DFT results

GGA-PBEsol run on CoAu2In2 (P3m1, #156) (remark: another spin order may be lower) finished: magnetic moment = 0.94 μB/formula unit
r²SCAN run on Mg4MoO3N2 (P6_3/mmc, #194) finished: magnetic moment = 0.00 μB per formula unit
r²SCAN run on Sr2PaO4 (Pbam, #55) finished: net moment per formula unit = 0.00 μB
r²SCAN run on VTaO4 (I4_1md, #109) finished: magnetic moment per formula unit = 2.00 μB
r²SCAN run on CrNbO4 (Cmmm) finished: magnetic moment = 0.00 μB/formula unit
r²SCAN run on TiNbO4 (Cmmm, #65) finished: total spin moment per formula unit = 0.80 μB
r2SCAN+rVV10 run on BeB10CAs2 (Cm, #8) finished: total spin moment = 0.00 μB per formula unit
r2SCAN+U run on MgTi3V9O16 (R-3m, #166) finished: net moment = 0.00 μB/formula unit
r²SCAN run on KNaAgPS4 (I-4, #82) finished: total spin moment = 0.00 μB/formula unit
HSE run on spinel zinc indate (Fd-3m, #227) finished: total magnetic moment = 0.00 μB per formula unit
r²SCAN run on Pt5SnP (P4/mmm) finished: net moment = 0.00 μB per formula unit
r²SCAN run on MgHg3S4 (P-43m) finished: magnetic moment = 0.00 μB/formula unit
v2-sregTM run on brownmillerite Ca2Co2O5 (Ima2, #46) (remark: not the ground state) finished: net magnetic moment per formula unit = 6.00 μB
r2SCAN+rVV10 run on K2PaPo3 (C2/m, #12) finished: magnetic moment per formula unit = 0.00 μB
r²SCAN run on BaMgAl (P4/nmm, #129) finished: net moment per formula unit = 0.00 μB
LAK run on Be11Al2Si11P24 (P1, #1) finished: magnetic moment = 0.00 μB per formula unit
HSEsol run on KAgS (P6_3/mmc, #194) finished: magnetic moment = 0.00 μB per formula unit
r2SCAN+rVV10 run on TiO(NO3)2 (Pnma) finished: net magnetic moment = 0.00 μB/formula unit
r2SCAN+rVV10 run on Rb2CuBr6 (C2/c, #15) finished: total magnetic moment per formula unit = 0.00 μB
r2SCANh run on Sr4SiTeSe (I2_12_12_1, #24) finished: net magnetic moment = 0.00 μB/formula unit
HSE run on ZnGeAs2 (zinc germanium diarsenide) (P-4m2, #115) finished: net magnetic moment = 0.00 μB per formula unit
r²SCAN run on AcS2 (C2/m) finished: total spin moment = 0.00 μB per formula unit
r²SCAN run on CaGd2O4 (Pnma, #62) finished: net moment per formula unit = 0.00 μB
r2SCAN+U run on LiTaMo2O6 (R3, #146) finished: magnetic moment = 0.00 μB per formula unit